* AuCl$_2$ (No. 2): r2SCAN+rVV10 cell volume (Z = 4) 296.4 Å³